MACE-MPA-0 (machine-learned potential) gives intermetallic Hf₂FeCo (P4/mmm, No. 123) a unit cell volume (Z = 1) of 61.74 Å³ and a volume per atom of 15.43 Å³.
r2SCAN gives manganese iron gold carbide (Mn₃FeAu₂C₂) (Pm, No. 6) a unit cell volume (Z = 1) of 96.21 Å³ and a volume per atom of 12.03 Å³.
r2SCAN+D3(BJ) predicts that AsS (P6₃/mmc, No. 194) has a unit cell volume (Z = 2) of 73.35 Å³ and a volume per atom of 18.34 Å³.
PBE predicts that PbSiF6 (R-3m) has a unit cell volume (hexagonal axes, Z = 3) of 307.2 Å³.
PBEsol gives intermetallic Sr₃Zn₂Sn₄ (C2/m, No. 12) a unit cell volume (18 atoms) of 492.3 Å³.
PBEsol gives intermetallic PtGaAl₂ (Cmcm, No. 63) a unit cell volume (16 atoms) of 261.8 Å³ and a volume per atom of 16.36 Å³.
HSE06 gives indium titanium oxide (In₂Ti₂O₇) (Fd3̄m, No. 227) a unit cell volume of 975.0 Å³, a number of formula units Z of 8 and a volume per atom of 11.08 Å³.
r2SCAN gives intermetallic Sc₂TcRh (Fm3̄m, No. 225) a unit cell volume (Z = 4) of 265.8 Å³ and a volume per atom of 16.61 Å³.
r2SCAN predicts that intermetallic W₂Pt₆Cu₃Ag (I4mm, No. 107) has a unit cell volume of 350.5 Å³ and a number of atoms in the cell of 24.
r2SCAN gives Fe₂OSe₂ (Imm2, No. 44) a unit cell volume (10 atoms) of 231.1 Å³.
PBEsol predicts that La₂TaSbO₈ (Cm, No. 8) has a unit cell volume of 324.2 Å³ and a number of formula units Z of 2.
r2SCAN predicts that BaIn4Sn (P6/mmm) has a unit cell volume of 178.1 Å³, a number of atoms in the cell of 6 and a volume per atom of 29.69 Å³.